Q: What does hybrid DFT (HSE06) give for a substitutional carbon impurity at the oxygen site in O0.625Al0.25Hf0.125 glass (mean over sites) (remark: this method missed its lab check; a learned potential made the glass)?
A: The vertical transition level (+2 → +1) relative to the valence band maximum is 4.53 eV, the vertical charge transition level below the CBM, charge +2 to +1 is 1.25 eV, the vertical transition level (+1 → +2) relative to the valence band maximum is 1.02 eV, the vertical charge transition level below the CBM, charge +1 to +2 is 4.71 eV, the vertical transition level (+1 → 0) relative to the valence band maximum is 4.72 eV and the vertical charge transition level below the CBM, charge +1 to 0 is 1.01 eV.